Calculations on rutile WO₂ with DFT-LDA yield a cell volume (Z = 2) of 65.05 Å³. Calculations on YbCrTeO₆ (space group P4̄2₁m) with r2SCAN+U yield a unit cell volume of 211.5 Å³ and a number of formula units Z of 2. Calculations on Sr₃VAsO₈ (space group R3m) with r2SCAN+D3(BJ)-ATM yield a cell volume (hexagonal axes) of 540.1 Å³, a number of formula units Z of 3 and a volume per atom of 13.85 Å³. Calculations on Rh₁₁VO₁₈ (space group Pc) with r2SCAN+U yield a volume of the unit cell (Z = 2) of 607.2 Å³. With PBE+D3(BJ), we obtain for ReMoS₂Te₂ (space group P3m1) a conventional cell volume of 119.3 Å³, a number of atoms in the cell of 6 and a volume per atom of 19.89 Å³. With GGA-PBEsol, we obtain for Pb₄SnTe₅ (space group R3̄m) a unit-cell volume (hexagonal axes) of 989.1 Å³ and a number of atoms in the cell of 30. With r2SCAN meta-GGA, we obtain for LiSr₂Mg₂AlN₄ (space group P2₁/m) a conventional cell volume of 271.0 Å³, a number of formula units Z of 2 and a volume per atom of 13.55 Å³. Calculations on Nb₈Fe (space group Fmmm) with GFN1-xTB (tight binding) yield a volume of the unit cell (Z = 4) of 640.7 Å³. Calculations on Na₂HoErS₄ (space group P2/m) with r2SCAN meta-GGA yield a unit cell volume of 177.8 Å³, a number of formula units Z of 1 and a volume per atom of 22.22 Å³. Calculations on GeSiC2 (space group R3m) with GGA-PBEsol yield a volume of the unit cell (hexagonal axes) of 134.5 Å³ and a number of atoms in the cell of 12. With PBE+D3, we obtain for HfAu3 (space group Pmmn) a cell volume V (Z = 2) of 142.0 Å³. With r2SCAN+rVV10, we obtain for TlZnScTe3 (space group R3m) a cell volume V (hexagonal axes, Z = 3) of 545.9 Å³ and a volume per atom of 30.33 Å³. Calculations on Ba₂InF₇ (space group C2/c) with r2SCAN meta-GGA yield a volume of the conventional unit cell of 1319 Å³, a number of atoms in the cell of 80 and a volume per atom of 16.49 Å³. Calculations on CsNaAg₂Te₂ (space group C2/m) with r2SCAN+rVV10 yield a unit cell volume (24 atoms) of 751.0 Å³. Calculations on KAlSi (space group P6₃/mmc) with r2SCAN meta-GGA yield a unit cell volume of 169.6 Å³ and a number of atoms in the cell of 6. Calculations on HfZrN (space group P3m1) with PET-OMat-S (machine-learned potential) yield a conventional cell volume (3 atoms) of 47.96 Å³ and a volume per atom of 15.99 Å³. With r2SCAN+U, we obtain for Rb₂NiF₆ (space group Fm3̄m) a volume of the conventional unit cell (36 atoms) of 593.6 Å³ and a volume per atom of 16.49 Å³. Calculations on Be₂Sn₂P₃Bi (space group C2) with PET-MAD-S 1.6 (machine-learned potential) yield a unit cell volume of 355.0 Å³ and a number of atoms in the cell of 16. With r2SCAN meta-GGA, we obtain for BaMoAgP₃ (space group Pc) a unit cell volume of 1534 Å³, a number of atoms in the cell of 72 and a volume per atom of 21.31 Å³. With HSE06 hybrid DFT, we obtain for MoIrSi (space group Imma) a cell volume of 167.0 Å³ and a number of atoms in the cell of 12. Calculations on Zr₆Ta₂WTc₇C₈ (space group Pmm2) with r2SCAN meta-GGA yield a unit-cell volume of 318.0 Å³, a number of formula units Z of 1 and a volume per atom of 13.25 Å³. Calculations on PdAu₂Ge₄ (space group P2/m) with r2SCAN meta-GGA yield a unit cell volume of 138.3 Å³ and a number of atoms in the cell of 7. With r2SCAN meta-GGA, we obtain for V₃GaC₂ (space group P6₃/mmc) a volume of the conventional unit cell (12 atoms) of 129.8 Å³. Calculations on Ba2HgBi (space group Fm-3m) with r2SCAN+rVV10 yield a unit cell volume (16 atoms) of 595.7 Å³. With r2SCAN+rVV10, we obtain for C₁₆H₁₆ClNO₃S (space group P2₁) a cell volume (Z = 2) of 756.2 Å³ and a volume per atom of 9.950 Å³. Calculations on AuCd₄ (space group I4/mmm) with PET-MAD-S 1.6 (machine-learned potential) yield a volume of the unit cell of 203.8 Å³ and a number of atoms in the cell of 10. With r2SCAN meta-GGA, we obtain for MgS (space group P4₂/mnm) a unit cell volume of 188.2 Å³, a number of atoms in the cell of 8 and a volume per atom of 23.53 Å³. Calculations on LiCaPbInSe₄ (space group Imma) with r2SCAN meta-GGA yield a conventional cell volume of 792.0 Å³ and a number of atoms in the cell of 32. With PET-OMat-S (machine-learned potential), we obtain for TiMoRu₂N₂ (space group P4mm) a cell volume V of 72.10 Å³, a number of formula units Z of 1 and a volume per atom of 12.02 Å³. With PET-OMAD-S (machine-learned potential), we obtain for In₅As₃S₃ (space group Pmm2) a unit cell volume of 310.8 Å³ and a number of atoms in the cell of 11. Calculations on Rh3Al4 (space group I4/mmm) with GGA-PBEsol yield a unit-cell volume of 204.1 Å³, a number of formula units Z of 2 and a volume per atom of 14.58 Å³. With r2SCAN meta-GGA, we obtain for Y₃Fe₆Co₂Ni (space group R3̄m) a cell volume V (hexagonal axes) of 558.4 Å³ and a number of atoms in the cell of 36.